Task: estimate the r²SCAN+rVV10 with HSE06 band edges result for tetragonal HfO₂(001) with a Rb₂HgO₂(001) overlayer.
Answer: VBM of Rb₂HgO₂ relative to HfO₂ 4.86 eV and CBM of Rb₂HgO₂ relative to HfO₂ 1.95 eV